{"compound": "tetragonal V2TcSi", "space_group": "P4_2/mmc, no. 131", "method": "DFT (r2SCAN)", "density [g/cm³]": 7.31, "energy above competing phases [meV/atom]": 58, "cohesive energy [eV/atom]": 5.67, "states at Fermi level [per eV per atom]": 0.56}
{"compound": "Sr2PdCuH6", "space_group": "Fm-3m", "method": "DFT (r2SCAN)", "net moment [μB per atom]": 0.00}